Calculated properties

crystal	space group	theory	result
nickel ditelluride	Pa-3	r2SCAN meta-GGA	unit cell volume (12 atoms) 270.7 Å³
MgHfZn	I4mm	GGA-PBEsol	unit cell volume (6 atoms) 111.0 Å³
Ir<sub>6</sub>GaAl<sub>5</sub>	Cmmm	SevenNet-0 (machine-learned potential)	volume of the conventional unit cell 332.5 Å³; number of formula units Z 2
TiTa<sub>2</sub>Ru<sub>4</sub>Al	P4/mmm	GGA-PBEsol	volume of the unit cell 116.6 Å³; number of formula units Z 1
antiferroelectric orthorhombic lead hafnate	-	PBE0	unit-cell volume (Z = 8) 565.6 Å³; volume per atom 14.14 Å³
LiBiF<sub>4</sub>	R-3m	GGA-PBE	unit-cell volume (hexagonal axes) 257.4 Å³; number of formula units Z 3
SnHfO<sub>3</sub>	I4/m	SevenNet-0 (machine-learned potential)	cell volume (40 atoms) 683.8 Å³
Cs2CaHfTe4	I-42m	r2SCAN+rVV10	unit-cell volume 659.5 Å³; number of atoms in the cell 16
Hf<sub>3</sub>Zr<sub>3</sub>CoIn<sub>2</sub>	P-62m	BEEF-vdW	unit cell volume 192.2 Å³; number of atoms in the cell 9
Ba<sub>2</sub>AgCd<sub>4</sub>Al<sub>3</sub>	P-4m2	GGA-PBEsol	conventional cell volume (10 atoms) 251.0 Å³
ordered NbMoGe<sub>0.5</sub>Si<sub>3.5</sub>	P4mm	GGA-PBE	unit cell volume (12 atoms) 172.9 Å³
Ba<sub>2</sub>WO<sub>2</sub>N<sub>2</sub>	P2<sub>1</sub>/c	r2SCAN meta-GGA	unit cell volume 532.0 Å³; number of atoms in the cell 28
Ta<sub>2</sub>CrOs	P4/mmm	optB86b-vdW	unit cell volume 61.06 Å³; number of atoms in the cell 4
SiO2	P21/c	GGA-PBEsol	cell volume 354.5 Å³; number of formula units Z 8; volume per atom 14.77 Å³
ScRuGe	P-62m	r2SCAN meta-GGA	unit cell volume (Z = 3) 145.0 Å³; volume per atom 16.11 Å³
luzonite-type In<sub>0.25</sub>Ga<sub>0.75</sub>N	-	r2SCAN+rVV10	unit cell volume (8 atoms) 98.08 Å³